Computed values

## monoclinic Ag2Ca2F7 (C2/m, no. 12)
DFT-HSE06 results
theoretical least direct gap: 1.44 eV

## tetragonal Ag5LuF8 (I-4, no. 82)
DFT-r2SCAN results
energy above hull: 11 meV/atom
cohesive energy: 3.91 eV/atom
density: 7.68 g/cm³

## monoclinic Nb3Tl2Cl9 (C2/m, no. 12)
r²SCAN+rVV10 results
nearest neighbours (Nb–Cl): 2.46 Å
nearest neighbours (Tl–Cl): 3.05 Å

## (110)-oriented tetragonal SnV2 surface (I4/mmm, no. 139), d_slab = 6.9 Å
DFT-r2SCAN results
mean distance to the nearest neighbour: 2.526 Å
distance between the film's outermost nuclei: 5.347 Å
shortest distance between two atoms: 2.398 Å

## monoclinic MoV2Se6 (C2/m, no. 12)
r²SCAN+rVV10 results
quadrupole coupling size (Mo): 5.09 MHz
highest NQR line (Mo): 1.47 MHz

## tetragonal dinickel boride (I4/mcm, no. 140)
DFT (LDA) results
density of states within about 0.4 eV of the Fermi level: 0.648 states/eV per atom

## orthorhombic AgMgSc (Pnma, no. 62)
DFT-r2SCAN results
field gradient Vzz (Sc): 1.81 ×10²¹ V/m²
field gradient's asymmetry (Sc): 0.71
quadrupole coupling size (Sc): 9.65 MHz
highest NQR line (Sc): 1.96 MHz
field gradient Vzz (Mg): 1.02 ×10²¹ V/m²
field gradient's asymmetry (Mg): 0.47

## amorphous Si2N2O, Gd on Si's site, mean over sites, Fermi level at the valence band's top, against hcp Gd and Si
DFT-r2SCAN results
remark: the same calculation in HSE06 failed its lab check in oxides; a learned potential made the glass
formation energy (charge 0): 1.10 eV
formation energy (charge -1): 1.36 eV

## orthorhombic CoCr3B3 (Cmcm, no. 63)
r²SCAN + spin-orbit coupling results
magnetic anisotropy constant: 0.30 MJ/m³
magnetic anisotropy energy: 0.038 meV per magnetic atom

## orthorhombic TaHgCs2Br6 (Pmmn, no. 59)
r²SCAN+rVV10 results
field gradient Vzz (Cs): 5.01 ×10²¹ V/m²
field gradient's asymmetry (Cs): 0.27
quadrupole coupling size (Cs): 0.415 MHz
highest NQR line (Cs): 0.088 MHz
field gradient Vzz (Ta): 25.7 ×10²¹ V/m²

## monoclinic Fe2Lu2Ge2C (C2/m, no. 12)
DFT-r2SCAN results
shear modulus: 72 GPa
Young's modulus: 178 GPa

## orthorhombic HfTa3C4 (Pmmm, no. 47)
DFT-PBEsol results
elastic Debye temperature: 587.7 K

## 6R-lead(II) iodide
r²SCAN+rVV10 shifted to the HSE06 gap results
onset of direct absorption at 1 per μm: 3.26 eV
theoretical onset above band gap: 0.31 eV
onset of direct absorption at 10 per μm: 3.77 eV
direct absorption at 589 nm: 0.00 per μm
efficiency of an ideal solar cell 0.5 μm thick by direct absorption: 3.0 %

## tetragonal Be4ZnTe5 (P42/mmc, no. 131)
r²SCAN+rVV10 results
formation energy: -0.36 eV/atom

## (021)-oriented beta-mercuric chromate surface, NSP calculation
DFT-r2SCAN results
surface energy: 0.30 J/m2

## orthorhombic BeBaCl4 (Pnna, no. 52)
r²SCAN+rVV10 shifted to the HSE06 gap results
refractive index at 589 nm (along a): 1.74
refractive index at 589 nm (along b): 1.73
refractive index at 589 nm (along c): 1.72